Simulation summary

1. AgPbSF in No. 67: r2SCAN+rVV10 volume of the unit cell (Z = 4) 310.6 Å³
2. Y4O4I3Br in Cm: BEEF-vdW volume of the unit cell (24 atoms) 645.0 Å³, volume per atom 26.88 Å³
3. BiSc5Se6Te3 in No. 156: HSE06+D3 volume of the unit cell (15 atoms) 412.2 Å³
4. B7N5P2 in No. 119: DFT (r2SCAN) volume of the unit cell 206.9 Å³, number of atoms in the cell 28